Simulation summary

PtTe2 in P-3m1, No. 164 by LDA => unit cell volume 70.49 Å³, number of atoms in the cell 3
LaVSb3 in Pbcm, No. 57 by GGA-PBE => conventional cell volume (Z = 4) 519.4 Å³, volume per atom 25.97 Å³